{"compound": "PbMgCd2F8", "space_group": "P2/m, no. 10", "method": "r2SCAN", "energy above the ground-state hull [meV/atom]": 69, "atomization energy per atom [eV/atom]": 3.92, "crystallographic density D_x [g cm⁻³]": 5.64, "formation energy with SOC [eV/atom]": -2.745}
{"compound": "Ag3SeS", "space_group": "C2/m", "method": "r2SCAN", "unscreened Drude plasma energy [eV]": 2.62, "minimum unscreened plasma energy over polarizations [eV]": 1.07, "position of the lowest plasmon resonance [eV]": 11.56, "solar absorptance α_s (opaque) [%]": 69, "daylight transmission at 10 nm thickness [%]": 79, "spectral width of the hyperbolic regime [eV]": 0.00}
{"compound": "Hf3Co8Cu", "space_group": "R3m", "method": "MACE-MPA-0 (machine-learned potential)", "compression modulus [GPa]": 176}
{"compound": "C8H8N2O3", "space_group": "P-1, no. 2", "method": "r²SCAN+rVV10", "electron effective mass m* [m₀]": 6.90}
{"compound": "RbSb(PO4)2", "space_group": "P-3, no. 147", "system": "Mössbauer hyperfine parameters of 121Sb", "method": "r2SCAN", "δ_IS (Sb, rel. to InSb) [mm/s]": 9.40, "nuclear quadrupole coupling constant of antimony [mm/s]": 0.37, "electric field gradient V_zz at Sb [×10²¹ V/m²]": -0.83, "antimony electric field gradient (EFG) asymmetry parameter": 0.00}
{"compound": "MnFe4", "space_group": "C2/m, no. 12", "system": "+3.6% (001) biaxial strain", "method": "PBEsol+DMFT", "long-time d-shell moment in the paramagnet (maximum over sites) [Bohr magnetons]": 2.168, "largest instantaneous d-shell magnetic moment [Bohr magnetons]": 2.819}
{"compound": "Ce4Rh12Si", "space_group": "Im-3m, no. 229", "method": "r2SCAN", "net magnetic moment μ [Bohr magnetons per atom]": 0.00}
{"compound": "Ta2Tc", "space_group": "I4/mmm", "method": "r2SCAN", "abs. cross section per particle volume (small sphere in water, 400–700 nm) [μm²/μm³]": 7.6, "abs. cross section per particle volume (small sphere in water, 700–1350 nm) [μm²/μm³]": 5.2}